{"compound": "Cu5InO4", "space_group": "P2/c", "method": "r²SCAN", "volume of the unit cell (Z = 2) [Å³]": 244.6}
{"compound": "Bi2CaLa2", "space_group": "I4/mmm", "method": "r2SCAN+rVV10", "volume of the unit cell (Z = 4) [Å³]": 692.6, "volume per atom [Å³]": 34.63}
{"compound": "AlCl4I", "space_group": "C2", "method": "rev-vdW-DF2", "volume of the unit cell (12 atoms) [Å³]": 374.9, "volume per atom [Å³]": 31.24}
{"compound": "LaO4P", "space_group": "P2_1/c", "method": "PBE+D3", "volume of the unit cell [Å³]": 308.6, "number of atoms in the cell": 24, "volume per atom [Å³]": 12.86}
{"compound": "K2As", "space_group": "Immm", "method": "HSE", "volume of the unit cell (Z = 4) [Å³]": 448.6, "volume per atom [Å³]": 37.38}
{"compound": "Mg2Pt3Al", "space_group": "Cmmm", "method": "SevenNet-0 (machine-learned potential)", "volume of the unit cell (24 atoms) [Å³]": 374.2}
{"compound": "GaMgO4Sc", "space_group": "Imma", "method": "GGA-PBEsol", "volume of the unit cell [Å³]": 304.4, "number of formula units Z": 4, "volume per atom [Å³]": 10.87}
{"compound": "C3STa6", "space_group": "R-3m", "method": "r2SCAN+rVV10", "volume of the unit cell (hexagonal axes, 60 atoms) [Å³]": 851.4}
{"compound": "HgMg2Se4Zn", "space_group": "R3m", "method": "PET-OMat-S (machine-learned potential)", "volume of the unit cell (hexagonal axes, 24 atoms) [Å³]": 648.9, "volume per atom [Å³]": 27.04}
{"compound": "Hg4Se3Te", "space_group": "P3m1", "method": "GGA-PBEsol", "volume of the unit cell [Å³]": 242.0, "number of formula units Z": 1}
{"compound": "ordered Hf0.25Ti0.75O2", "space_group": "P2", "method": "r²SCAN", "volume of the unit cell (12 atoms) [Å³]": 128.6, "volume per atom [Å³]": 10.72}
{"compound": "Ca3NaZn2", "space_group": "P4mm", "method": "GGA-PBEsol", "volume of the unit cell [Å³]": 171.1, "number of formula units Z": 1}
{"compound": "MoSe8Sn2W", "space_group": "P3m1", "method": "r2SCAN+rVV10", "volume of the unit cell [Å³]": 276.2, "number of formula units Z": 1}
{"compound": "Ba2OTe", "space_group": "P4/nmm", "method": "HSE", "volume of the unit cell (Z = 2) [Å³]": 257.4}
{"compound": "BiVZr", "space_group": "I4/mmm", "method": "r2SCAN+D3(BJ)-ATM", "volume of the unit cell [Å³]": 258.1, "number of formula units Z": 4}
{"compound": "TiGa3", "space_group": "Pm-3m", "method": "r²SCAN", "volume of the unit cell [Å³]": 61.68, "number of formula units Z": 1}